Computed values

Cr₂AgS₄ (Fd3̄m), temperature: 300 K by r²SCAN -> 50% thermal conductivity accumulation frequency at 100 nm grain size 59 1/cm, 90% thermal conductivity accumulation frequency at 100 nm grain size 159 1/cm
Cu₃Sr₂O₄Cl₂ (I4/mmm), temperature: 300 K by r²SCAN -> 50% thermal conductivity accumulation frequency at 100 nm grain size 73 1/cm, 90% thermal conductivity accumulation frequency at 100 nm grain size 294 1/cm
LiNbO3-type magnesium titanium trioxide, temperature: 600 K by r²SCAN -> 50% thermal conductivity accumulation frequency at 100 nm grain size 136 1/cm, 90% thermal conductivity accumulation frequency at 100 nm grain size 331 1/cm
Al₅Bi₃S₁₂ (Ia3̄d), temperature: 300 K by r²SCAN -> 50% thermal conductivity accumulation frequency at 100 nm grain size 65 1/cm, 90% thermal conductivity accumulation frequency at 100 nm grain size 297 1/cm
Ni₂BaS₄ (P2₁/m), temperature: 600 K by r²SCAN -> 50% thermal conductivity accumulation frequency at 100 nm grain size 57 1/cm, 90% thermal conductivity accumulation frequency at 100 nm grain size 203 1/cm
Ba2Cu2AlF12 (P-1), at 300 K by r²SCAN -> 50% thermal conductivity accumulation frequency at 100 nm grain size 53 1/cm, 90% thermal conductivity accumulation frequency at 100 nm grain size 220 1/cm
IrCuCa₃O₆ (C2/c), temperature: 300 K by r²SCAN -> 50% thermal conductivity accumulation frequency at 100 nm grain size 71 1/cm, 90% thermal conductivity accumulation frequency at 100 nm grain size 255 1/cm
iron mononitride (FeN) (F4̄3m), temperature: 300 K by r²SCAN (remark: These force constants put the top of the spectrum at 581 cm⁻¹, where frozen waves give 616, so the fit is doubtful) -> 50% thermal conductivity accumulation frequency at 100 nm grain size 141 1/cm, 90% thermal conductivity accumulation frequency at 100 nm grain size 214 1/cm
W3MoSe4S4 (P3m1), at 600 K by r2SCAN+rVV10 -> 50% thermal conductivity accumulation frequency at 100 nm grain size 98 1/cm, 90% thermal conductivity accumulation frequency at 100 nm grain size 142 1/cm
Mg2TeO5 (C2/c), at 600 K by r²SCAN -> 50% thermal conductivity accumulation frequency at 100 nm grain size 97 1/cm, 90% thermal conductivity accumulation frequency at 100 nm grain size 331 1/cm
half-Heusler SnRhNb, temperature: 600 K by r²SCAN -> 50% thermal conductivity accumulation frequency at 100 nm grain size 90 1/cm, 90% thermal conductivity accumulation frequency at 100 nm grain size 176 1/cm